First-principles data

Formula & Space group & Functional & Remark & Result \\
\hline
AuCuGa2Te2Se2 & C2 & PBEsol & - & unit cell volume (Z = 2) 406.0 Å³; volume per atom 25.38 Å³ \\
Cl2 Lu2 Pb1 & R-3m, no. 166 & r2SCAN+D3(BJ) & - & unit cell volume (hexagonal axes, Z = 3) 408.5 Å³ \\
LaTiGe3 & P63/mmc & PBE & - & unit cell volume (Z = 2) 206.3 Å³; volume per atom 20.63 Å³ \\
C1 N2 V6 & P312, no. 149 & LDA & - & unit cell volume 91.18 Å³; number of atoms in the cell 9; volume per atom 10.13 Å³ \\
vacancy-ordered double perovskite Cs2TiCl6 & - & r2SCAN+rVV10 & - & unit cell volume 1045 Å³; number of formula units Z 4; volume per atom 29.04 Å³ \\
Hf1 O4 W1 & P2/c, no. 13 & MACE-MPA-0 (machine-learned potential) & doubtful: it relaxed to a cell whose proportions differ from the given one's by over 8% & volume of the unit cell 149.6 Å³; number of formula units Z 2 \\
Co8Al7 & P4/m & r2SCAN & - & volume of the unit cell 340.8 Å³; number of formula units Z 2; volume per atom 11.36 Å³ \\
Al1 H1 O2 & Pmn2_1, no. 31 & PET-OMAD-S (machine-learned potential) & - & unit cell volume 56.09 Å³; number of formula units Z 2; volume per atom 7.011 Å³ \\
Ba3 O12 Ta4 & P4/mmm, no. 123 & r2SCAN & - & volume of the unit cell 264.5 Å³; number of formula units Z 1 \\
La2SiO4Se & Pbcm & r2SCAN & - & unit-cell volume 519.7 Å³; number of atoms in the cell 32; volume per atom 16.24 Å³ \\
Al5GaSn & P4/mmm & LDA & - & unit cell volume 128.7 Å³; number of atoms in the cell 7 \\
Zn2SnGeP4 & I-4 & r2SCAN & - & cell volume V (16 atoms) 339.7 Å³; volume per atom 21.23 Å³ \\
Ga2 In3 P4 Sb1 & Cm, no. 8 & r2SCANh & - & conventional cell volume (20 atoms) 499.0 Å³ \\
Ag2MgZnAs2 & P-4m2 & PET-OMat-S (machine-learned potential) & - & unit cell volume 124.0 Å³; number of formula units Z 1 \\
Hf1 O8 Zr3 & P422, no. 89 & r2SCAN+SOC & - & conventional cell volume 133.4 Å³; number of formula units Z 1 \\
F6 Sr1 Ti1 & R-3m, no. 166 & PBEsol & - & unit cell volume (hexagonal axes, 24 atoms) 308.6 Å³; volume per atom 12.86 Å³ \\
Ag1 As1 Cd1 O4 & I-4, no. 82 & MACE-MPA-0 (machine-learned potential) & - & volume of the unit cell (14 atoms) 242.1 Å³ \\
Cu2 Ge2 Th1 & I4/mmm, no. 139 & PET-OMat-S (machine-learned potential) & - & unit cell volume (Z = 2) 177.7 Å³ \\
KIn(CO3)2 & R-3 & HSE06 & - & unit cell volume (hexagonal axes, 30 atoms) 401.1 Å³ \\
Ge1 Ir1 Na2 O6 & R3, no. 146 & r2SCAN & - & unit cell volume (hexagonal axes, Z = 3) 355.8 Å³; volume per atom 11.86 Å³ \\
MoPt & Pmma & EAM (force field) & - & volume of the unit cell (Z = 2) 63.84 Å³; volume per atom 15.96 Å³ \\
MgCdHF3 & Cmcm & optB88-vdW & - & unit-cell volume (24 atoms) 302.9 Å³ \\
InGaAlP3 & P3m1 & PET-OMat-S (machine-learned potential) & - & volume of the unit cell (12 atoms) 272.0 Å³ \\
In1 O4 Ta1 & Cmmm, no. 65 & r2SCAN & - & volume of the conventional unit cell (Z = 2) 149.0 Å³; volume per atom 12.42 Å³ \\
Mo1 Ru1 Zr1 & I4mm, no. 107 & SOGGA & - & volume of the conventional unit cell 98.12 Å³; number of atoms in the cell 6 \\
Pt2AuSn6 & P-31m & SevenNet-l3i5 (machine-learned potential) & - & unit cell volume 229.6 Å³; number of formula units Z 1 \\
ZrAuIn & P42/mmc & PET-OMAD-S (machine-learned potential) & - & volume of the conventional unit cell (Z = 2) 137.2 Å³ \\
As2 In4 N1 P1 & P3m1, no. 156 & GFN1-xTB (tight binding) & - & unit-cell volume 196.9 Å³; number of formula units Z 1 \\
Mn1 Mo1 P2 & P6_3/mmc, no. 194 & r2SCAN & - & conventional cell volume 110.6 Å³; number of formula units Z 2; volume per atom 13.82 Å³ \\
ReNiSn & P-42m & r2SCAN & - & volume of the conventional unit cell (Z = 4) 199.7 Å³ \\
Ir1 Si3 U1 & I4mm, no. 107 & r2SCAN & - & unit cell volume (10 atoms) 171.5 Å³ \\
B1 Fe1 Ta1 & Pnma, no. 62 & r2SCAN & - & conventional cell volume 133.7 Å³; number of atoms in the cell 12 \\